Calculated properties

| compound | space group | case | functional | remark | result |
|---|---|---|---|---|---|
| alpha-Al2O3 | R-3c | C on Al's site next to interstitial O | hybrid DFT (HSE06) | the host may rearrange around C_Al–O_i(+3); shallow levels aren't counted | upper limit of the stable charge-state range 3 e |
| Ca5(BO3)3F | Cm | H_i center | hybrid DFT (HSE06) | - | ε(+/-) − E_v 3.57 eV; E_c − ε(+/-) 2.47 eV |
| RbTmO2 | R-3m | Zr on Tm's site | r2SCAN with HSE06 band edges | further charges may be stable | PL FWHM (300 K, hole capture, initial charge 0) 0.63 eV |
| cobalt monosilicide | Pnma | - | DFT (PBEsol) | - | lowest zone-centre optic mode frequency (negative when imaginary) 143.4 cm-1 |
| Ca2Al2SnSi6O18(OH)2·2H2O | P21/c | - | DFT (r2SCAN) | - | minimum H–O interatomic distance 0.97 Å; minimum Si–O interatomic distance 1.60 Å; minimum Al–O interatomic distance 1.73 Å; minimum Sn–O interatomic distance 2.02 Å; minimum Ca–O interatomic distance 2.40 Å |
| Y2CoCrO6 | R-3 | - | DFT (PBEsol) | - | formation energy from the elements -2.58 eV atom⁻¹ |
| largely disordered Al3Os/HfO2, with 2 interfacial O atoms per nm² | - | - | DFT (r2SCAN) | a learned potential made the glass | vacuum WF of the gate electrode with the dielectric removed 4.682 eV; work of adhesion W_ad for rigid separation 3.486 J/m2 |
| BiOBr on HfSeS | - | - | r2SCAN+rVV10 | - | interface binding energy 12.0 meV/Å^2; interface spacing 3.41 Å; interfacial dipole -0.0445 eV |